We ran DFT (r2SCAN) on HoBiSe (P4/nmm) and found that its conventional cell volume (Z = 2) is 160.1 Å³.
We ran DFT (PBE) on trigonal Cd₃SSeTe (P3m1, trigonal) and found that its unit cell volume (Z = 1) is 183.3 Å³ and its volume per atom is 30.56 Å³.
When CdPdF<sub>4</sub> (I4/mcm) is calculated with DFT (r2SCAN), the unit-cell volume (24 atoms) is 313.9 Å³.
When Mg2In3Bi (P-1) is calculated with DFT (r2SCAN), the volume of the unit cell (Z = 2) is 313.1 Å³.
We ran SevenNet-l3i5 (machine-learned potential) on ScAgIn<sub>2</sub> (Fm-3m) and found that its unit cell volume (Z = 4) is 345.5 Å³ and its volume per atom is 21.59 Å³.
When BaSrRu<sub>2</sub>O<sub>6</sub> (Fm-3m) is calculated with DFT (PBE), the unit cell volume is 516.6 Å³, the number of atoms in the cell is 40 and the volume per atom is 12.91 Å³.
We ran DFT (PBEsol) on tetragonal BaSrHf₂O₆ (P4/mmm, tetragonal) and found that its cell volume V is 142.0 Å³ and its number of formula units Z is 1.
When FeNi3Si2 (Amm2) is calculated with PET-OMat-S (machine-learned potential), the unit cell volume (12 atoms) is 131.4 Å³ and the volume per atom is 10.95 Å³.
We ran r²SCAN+rVV10 on AgGeSiTe<sub>4</sub> (P1) and found that its volume of the unit cell is 421.7 Å³, its number of formula units Z is 2 and its volume per atom is 30.12 Å³.
When NbV<sub>5</sub>C<sub>4</sub> (P4/m) is calculated with hybrid DFT (HSE06), the conventional cell volume is 95.90 Å³, the number of atoms in the cell is 10 and the volume per atom is 9.590 Å³.
We ran PET-OMat-S (machine-learned potential) on Fe<sub>3</sub>Pd<sub>5</sub> (P4/mmm) and found that its unit cell volume is 113.6 Å³ and its number of atoms in the cell is 8.
We ran DFT (r2SCAN) on CaAl<sub>5</sub> (P6/mmm) and found that its unit cell volume (Z = 1) is 118.1 Å³.
When SnGeIn2S5 (R3m) is calculated with vdW-DF3-opt1, the volume of the conventional unit cell (hexagonal axes) is 598.1 Å³ and the number of formula units Z is 3.
We ran hybrid DFT (HSE06) on Ni<sub>5</sub>Au<sub>3</sub> (Cmmm) (remark: doubtful: the cell isn't fully relaxed) and found that its unit-cell volume is 227.7 Å³ and its number of atoms in the cell is 16.
We ran DFT (r2SCAN) on YSc2Al2N5 (I4/mmm) and found that its conventional cell volume (Z = 2) is 222.9 Å³.
We ran DFT (PBEsol) on Ti<sub>3</sub>SiO (Cmcm) and found that its cell volume (Z = 4) is 253.9 Å³.
We ran DFT (r2SCAN) on YAg (Cmcm) and found that its volume of the unit cell (8 atoms) is 197.0 Å³.
When CaB2O4 (Ama2) is calculated with DFT (r2SCAN), the cell volume (28 atoms) is 251.2 Å³.
We ran MACE-MPA-0 (machine-learned potential) on CsW<sub>2</sub>P<sub>2</sub> (I4/mmm) and found that its unit-cell volume (Z = 2) is 223.8 Å³.
We ran DFT (r2SCAN) on Ga2IrO5 (C2/m) and found that its conventional cell volume (Z = 20) is 1693 Å³ and its volume per atom is 10.58 Å³.
When Cs<sub>3</sub>Co<sub>2</sub>(ClO<sub>4</sub>)Cl<sub>6</sub> (Cmm2) is calculated with r²SCAN+U+rVV10, the conventional cell volume (Z = 2) is 786.2 Å³.
We ran r²SCAN+U on CuNiO<sub>2</sub> (C2/m) and found that its cell volume V (8 atoms) is 76.80 Å³.
We ran optB88-vdW on AgSbTi2O6 (R3) and found that its unit-cell volume (hexagonal axes, 30 atoms) is 398.0 Å³.
We ran DFT (r2SCAN) on CsTbSe<sub>4</sub> (P4/nbm) and found that its conventional cell volume (12 atoms) is 358.6 Å³.